MgCdSn2P4 (I-4) by r²SCAN+rVV10 → ΔE_hull 0.0 meV per atom, E_coh 3.32 eV per atom, theoretical density 4.14 g/cm^3, formation energy with SOC -0.283 eV per atom
Cs2Y2NpSe6 (C2/m) by r²SCAN+rVV10 → ΔE_hull 0.0 meV per atom, E_coh 4.79 eV per atom, theoretical density 5.05 g/cm^3, formation energy with SOC -1.934 eV per atom
C15H13NO5S (P-1) by r²SCAN+rVV10 → ΔE_hull 349 meV per atom, E_coh 4.96 eV per atom, theoretical density 1.57 g/cm^3
AgTaF6 (P42/mcm) by r2SCAN → ΔE_hull 0.0 meV per atom, E_coh 4.98 eV per atom, theoretical density 5.69 g/cm^3, formation energy with SOC -2.963 eV per atom
LiLuP2S6 (C2/c) by r²SCAN+rVV10 → ΔE_hull 0.0 meV per atom, E_coh 4.21 eV per atom, theoretical density 3.23 g/cm^3
NaLiYCl5 (C2/c) by r²SCAN+rVV10 → ΔE_hull 41 meV per atom, E_coh 4.09 eV per atom, theoretical density 2.38 g/cm^3
Y3CuGeSe7 (P63) by r2SCAN → ΔE_hull 9 meV per atom, E_coh 4.63 eV per atom, theoretical density 5.63 g/cm^3 [lab value: density = 5.773 g/cm³ (hexagonal, calculated from X-ray cell)]
BiScS3 (R3c) by r2SCAN → ΔE_hull 38 meV per atom, E_coh 4.31 eV per atom, theoretical density 4.84 g/cm^3, formation energy with SOC -1.204 eV per atom
RbSrInTe3 (Cmcm) by r²SCAN+rVV10 → ΔE_hull 47 meV per atom, E_coh 3.39 eV per atom, theoretical density 4.75 g/cm^3, formation energy with SOC -1.225 eV per atom
C28H38Br2Cu2N2P2PtS2 (P-1) by r²SCAN+rVV10 → ΔE_hull 207 meV per atom, E_coh 4.54 eV per atom, theoretical density 2.02 g/cm^3, formation energy with SOC -0.058 eV per atom
NaAlTe2 (I4/mcm) by r²SCAN+rVV10 → ΔE_hull 0.0 meV per atom, E_coh 3.28 eV per atom, theoretical density 4.42 g/cm^3, formation energy with SOC -0.803 eV per atom
Ta3SIBr6 (P3m1) by r²SCAN+rVV10 → ΔE_hull 3 meV per atom, E_coh 4.52 eV per atom, theoretical density 6.91 g/cm^3, formation energy with SOC -1.021 eV per atom
K4CaF6 (R-3c) by r2SCAN → ΔE_hull 29 meV per atom, E_coh 4.24 eV per atom, theoretical density 2.62 g/cm^3
BaSrAuP (F-43m) by r²SCAN+rVV10 → ΔE_hull 67 meV per atom, E_coh 3.91 eV per atom, theoretical density 6.70 g/cm^3, formation energy with SOC -1.009 eV per atom
BiTiAsO5 (P-1) by r²SCAN+rVV10 → ΔE_hull 73 meV per atom, E_coh 5.16 eV per atom, theoretical density 6.14 g/cm^3, formation energy with SOC -2.011 eV per atom
Rb2ScPu3O12 (C2) by r2SCAN → ΔE_hull 78 meV per atom, E_coh 5.40 eV per atom, theoretical density 5.92 g/cm^3, formation energy with SOC -2.752 eV per atom
Bi2(AsO5)(OH) (Cm) by r2SCAN → ΔE_hull 57 meV per atom, E_coh 3.97 eV per atom, theoretical density 7.71 g/cm^3, formation energy with SOC -1.188 eV per atom [lab value: Bi2(AsO5)(OH) (atelestite (rhagite), P21/c): density = 6.8 g/cm³]
Sr4Ce3PuN8 (R-3m) by r2SCAN → ΔE_hull 7 meV per atom, E_coh 5.17 eV per atom, theoretical density 6.88 g/cm^3, formation energy with SOC -1.387 eV per atom
Na2InAcF8 (P2/m) by r2SCAN → ΔE_hull 71 meV per atom, E_coh 4.67 eV per atom, theoretical density 5.21 g/cm^3, formation energy with SOC -3.405 eV per atom
KTl2SnBr6 (P21/c) by r²SCAN+rVV10 → ΔE_hull 69 meV per atom, E_coh 2.86 eV per atom, theoretical density 5.13 g/cm^3, formation energy with SOC -1.018 eV per atom
Cs2YCuBr6 (Fm-3m) by r²SCAN+rVV10 → ΔE_hull 29 meV per atom, E_coh 3.67 eV per atom, theoretical density 4.64 g/cm^3
Li2BeCl4 (Pnma) by r2SCAN → ΔE_hull 0.0 meV per atom, E_coh 3.64 eV per atom, theoretical density 2.07 g/cm^3
RaUS3 (Pnma) by r²SCAN+rVV10 → ΔE_hull 0.0 meV per atom, E_coh 5.46 eV per atom, theoretical density 6.43 g/cm^3, formation energy with SOC -2.081 eV per atom
FeIn(BO3)2 (R-3) by r²SCAN+U → ΔE_hull 3 meV per atom, theoretical density 4.91 g/cm^3